ordered MgBr0.5Cl1.5 in #166, nickel replacing magnesium, on the 9e position, fractional coordinates 0.5, 0, 0 by r2SCAN+rVV10 with HSE06 band edges → unpaired electrons (charge +1) 1, unpaired electrons (charge 0) 2, unpaired electrons (charge -1) 1, unpaired electrons (charge -2) 0.00
SnAu3Sr2Ge4 in #115 by DFT-r2SCAN → mean interband ε2 from 800 to 2500 nm 43